Computed values

S$_{4}$Zr$_{3}$ in Pm$\bar{3}$m, No. 221; r2SCAN+rVV10; energy of formation -1.75 eV per atom
silver antimony sulfide in R$\bar{3}$m, No. 166; r2SCAN+rVV10; static permittivity 285.2
cubic perovskite cesium cadmium bromide; HSEsol; net moment 0.00 μB per atom
lead scandium antimonate in R3, No. 146; a fit to the RPA's screening (on r2SCAN's bands); inverse range of the screening 1.39 Å⁻¹
ordered Hf$_{0.5}$Zr$_{0.5}$O$_{2}$ in I4$_{1}$/a, No. 88; PBEsol; energy relative to the Pban structure 0.140 meV/atom
Cs$_{2}$PtTe$_{2}$ in Immm, No. 71; rev-vdW-DF2; density 6.32 g/cm³; energy above competing phases -50 meV/atom
Cu$_{2}$Ga in I4/mmm, No. 139; PET-MAD-S 1.6 (machine-learned potential); elastic constant C11 120.5 GPa; elastic constant C12 123.0 GPa; elastic constant C13 108.3 GPa; elastic constant C33 164.1 GPa; elastic constant C44 84.08 GPa
LuRu3C in Pm-3m; r2SCAN; density 11.76 g/cm³; energy above competing phases -35 meV/atom; cohesive energy 6.45 eV/atom; states at Fermi level 0.46 per eV per atom
Al$_{3}$Cu$_{2}$ in P$\bar{3}$m1, No. 164; LDA; density of states within about 0.2 eV of the Fermi level 0.239 states/eV per atom
BaLu2MgO5 in Immm; HSE06; net moment 0.00 μB per atom
ZnTe with 10^19.4 lithium dopant atoms per cubic centimetre, synthesized at 800 °C with the anion share set to 1; r2SCAN; log10 of the holes per cm³ 19.45; log10 of the compensating charge per cm³ 15.54; supersaturation -0.424 eV
Ag in Fm-3m, at 15 GPa; PBEsol; resistivity at 300 K 1.2 μΩ cm [experiment: Ag (Fm-3m) at ambient pressure: resistivity = 1.59 μΩ cm (bulk)]